Within PBEsol, Ba$_2$SrGa [P4/mmm] is found to have a unit cell volume of 173.2 Å³ and a number of formula units Z of 1.